Computed values

Within BSE on r²SCAN, B2F9P (space group P3m1, No. 156) is found to have a phosphorus K-edge XANES linear dichroic signal of 1.862 Mb and a BSE core-exciton binding energy of the first P K-edge peak of 7.0 eV.